Computed values

Ti4Ru3Cu [Pmmm] by r2SCAN meta-GGA => wavelength (dip in reflectance) 660 nm, reflectance (dip in reflectance) 52 %